Simulation summary

When the Mg-Pd-Ga compound Mg4PdGa2 in Cmmm is calculated with DFT (r2SCAN), the energy above the ground-state hull is 39 meV per atom, the atomisation energy per atom is 2.69 eV per atom, the DOS at EF is 0.26 per eV per atom, the bare electronic specific heat coefficient γ is 4.27 mJ/(mol K²) and the volumetric mass density is 4.33 g cm⁻³. We ran PET-MAD, harmonic, at constant volume, on a structure that the potential relaxed and DFT didn't on the strontium tin oxide SrSnO in C2/m and found that its harmonic heat capacity at 298 K by a learned potential is 68.7 J/(mol K).